1. ZnCo (#221): DFT-r2SCAN unit cell volume (2 atoms) 23.49 Å³, volume per atom 11.74 Å³
2. Fe2Ni3Ag (#123): DFT-r2SCAN (remark: doubtful: it relaxed to a cell whose proportions differ from the given one's by over 8%) unit-cell volume (6 atoms) 73.49 Å³
3. Ta3Ti2C3Si2 (#160): DFT-PBEsol unit cell volume (hexagonal axes) 386.6 Å³, number of formula units Z 3
4. Li4PdCdGe2 (#160): DFT-r2SCAN unit cell volume (hexagonal axes) 360.7 Å³, number of formula units Z 3
5. Rb2MgCl2Br2 (I4/mmm): DFT-HSE06 conventional cell volume (Z = 2) 438.1 Å³, volume per atom 31.29 Å³
6. Co (Fm-3m): DFT (LDA) unit-cell volume 40.53 Å³, number of atoms in the cell 4
7. Ni2ZnSnPb3 (#8): DFT-PBEsol cell volume V (Z = 2) 292.0 Å³, volume per atom 20.85 Å³
8. WSeTe (#160): r²SCAN+D3(BJ) volume of the conventional unit cell (hexagonal axes) 205.9 Å³, number of formula units Z 3, volume per atom 22.88 Å³
9. MgCd4O5 (#8): SevenNet-l3i5 (machine-learned potential) conventional cell volume 320.7 Å³, number of formula units Z 2
10. BiBrCl2 (#71): r²SCAN+D4 volume of the conventional unit cell (8 atoms) 256.8 Å³, volume per atom 32.10 Å³
11. c-BN: rVV10 cell volume 48.16 Å³, number of atoms in the cell 8, volume per atom 6.021 Å³
12. Sc2Fe3Al (#166): DFT-r2SCAN cell volume V (hexagonal axes) 275.9 Å³, number of formula units Z 3, volume per atom 15.33 Å³
13. HfAl2 (#191): DFT-r2SCAN unit cell volume 52.24 Å³, number of atoms in the cell 3
14. AsTeS3 (#11): DFT (LDA) volume of the conventional unit cell (10 atoms) 215.2 Å³
15. stannite Cu2HgSnS4: PET-OMAD-S (machine-learned potential) volume of the conventional unit cell (Z = 2) 333.0 Å³, volume per atom 20.81 Å³
16. inverse spinel Cd2SnO4 (#74): DFT-PBEsol volume of the unit cell 390.5 Å³, number of formula units Z 4, volume per atom 13.95 Å³
17. Ag3NbSe4 (#215): optB88-vdW unit cell volume (Z = 1) 243.8 Å³
18. Sc2Sb2S3Te3 (#166): rVV10 volume of the unit cell (hexagonal axes) 827.3 Å³, number of atoms in the cell 30, volume per atom 27.58 Å³
19. SrGa2H2 (#164): DFT-r2SCAN unit cell volume 78.33 Å³, number of atoms in the cell 5
20. AgCs2GaF6 (#164): r²SCAN+SOC unit cell volume 203.9 Å³, number of formula units Z 1, volume per atom 20.39 Å³
21. Na3Sm2Er3Cl18 (#6): r²SCAN+rVV10 unit cell volume (26 atoms) 588.1 Å³
22. HfZr2GeO8 (P2/m): N12 unit-cell volume 139.6 Å³, number of formula units Z 1
23. HfZrTi2As2 (I4mm): DFT-r2SCAN conventional cell volume (12 atoms) 209.6 Å³
24. Fe3TcO6 (#1): r²SCAN+U conventional cell volume 105.1 Å³, number of formula units Z 1
25. GeBiSbTe4 (#119): PET-OMat-S (machine-learned potential) unit-cell volume (14 atoms) 464.4 Å³, volume per atom 33.17 Å³
26. SmCo2In (#51): DFT-r2SCAN cell volume V (8 atoms) 149.8 Å³
27. ScIn3Se6 (#160): rVV10 cell volume (hexagonal axes) 784.8 Å³, number of atoms in the cell 30
28. GaHfSbO6 (#149): r²SCAN+rVV10 volume of the conventional unit cell (Z = 4) 400.7 Å³
29. K2CdUTe4 (#10): r²SCAN+rVV10 unit cell volume (Z = 1) 278.8 Å³
30. InGaBAlSb4 (Pm): PET-OMAD-S (machine-learned potential) unit cell volume (Z = 1) 216.7 Å³
31. BaCa3Ge8 (R32): HISS unit cell volume (hexagonal axes) 885.0 Å³, number of formula units Z 3
32. AlAsO4 (#63): r²SCAN+D4 cell volume V 248.3 Å³, number of formula units Z 4